BaPd4Si4 (I4/m, tetragonal) was studied in r2SCAN, where its hull distance equals 0.0 meV atom⁻¹, its cohesive energy equals 4.78 eV/atom, its density of states at the Fermi level equals 0.17 per eV per atom, its γ_band equals 3.60 mJ/(mol K²) and its calculated density equals 6.81 g/cm3.

C16H24Mn2N2O10 (P-1, triclinic) was studied in r2SCAN+rVV10, where its constant-volume heat capacity at 50 K equals 124 J/(mol K), its constant-volume heat capacity at 100 K equals 254 J/(mol K), its constant-volume heat capacity at 200 K equals 410 J/(mol K), its constant-volume heat capacity at 298 K equals 529 J/(mol K), its constant-volume heat capacity at 600 K equals 832 J/(mol K) and its constant-volume heat capacity at 1000 K equals 1048 J/(mol K).

Within r2SCAN, La2Mg4CoPt (Amm2) is found to have a hull distance of 60 meV atom⁻¹, a cohesive energy of 3.51 eV/atom, a density of states at the Fermi level of 0.52 per eV per atom, a γ_band of 9.76 mJ/(mol K²), a calculated density of 5.57 g/cm3 and a ΔEf with SOC of -0.369 eV/atom.

6H-A phase of Ba3NiSb2O9 was studied in r2SCAN+U, where its constant-volume heat capacity at 50 K equals 70 J/(mol K), its constant-volume heat capacity at 100 K equals 158 J/(mol K), its constant-volume heat capacity at 200 K equals 256 J/(mol K), its constant-volume heat capacity at 298 K equals 304 J/(mol K), its constant-volume heat capacity at 600 K equals 352 J/(mol K) and its constant-volume heat capacity at 1000 K equals 366 J/(mol K).

ZrTiCuZn (Pma2, orthorhombic) was studied in r2SCAN, where its hull distance equals 55 meV atom⁻¹, its cohesive energy equals 4.11 eV/atom, its density of states at the Fermi level equals 0.62 per eV per atom, its γ_band equals 5.88 mJ/(mol K²) and its calculated density equals 6.81 g/cm3.

Within r2SCAN, Th2Zn17 (R-3m, rhombohedral) is found to have a hull distance of 0.0 meV atom⁻¹, a cohesive energy of 2.20 eV/atom, a density of states at the Fermi level of 0.21 per eV per atom, a γ_band of 9.3 mJ/(mol K²), a calculated density of 8.63 g/cm3 and a ΔEf with SOC of -0.260 eV/atom.

Mn2Co5 (C2/m, monoclinic) was studied in PBEsol+DMFT, where its coefficient of the T-linear term in the electronic heat capacity equals 62.048 mJ/(mol K²).

Y6AuSe5 (C2/m, monoclinic) was studied in r2SCAN, where its hull distance equals 0.0 meV atom⁻¹, its cohesive energy equals 5.27 eV/atom, its density of states at the Fermi level equals 0.31 per eV per atom, its γ_band equals 8.8 mJ/(mol K²), its calculated density equals 6.35 g/cm3 and its ΔEf with SOC equals -1.886 eV/atom.